tetragonal Al4GaMn5 (P4/mmm, tetragonal); WC (remark: another spin order may be lower); net moment per formula unit: 10.11 μB
monoclinic CoTlCsCl6 (C2, monoclinic); r2SCAN+U+rVV10; magnetic moment per formula unit: 0.00 μB
Be2Gd2O5 (C2/c); PBE+U (remark: other calculations of this phase find no net moment); net moment: 14.00 μB per formula unit
orthorhombic N8O16P8ClF47 (Amm2, orthorhombic); HSE06+D3; net magnetic moment per formula unit: 0.00 μB
tetragonal Bi8ZnNi3Mn16 (P422, tetragonal); r2SCAN; net magnetic moment: 65.21 μB per formula unit
tetragonal Al11Mn13Cu4Te32 (P-4, tetragonal); r2SCAN+rVV10 (remark: the magnetic order is undecided); total spin moment per formula unit: 14.00 μB
SnReMoS6 (P3m1); r2SCAN+rVV10 (remark: another spin order may be lower); magnetic moment per formula unit: 0.82 μB
monoclinic VMgICl3 (P2/m, monoclinic); r2SCAN+U; magnetic moment: 0.00 μB/formula unit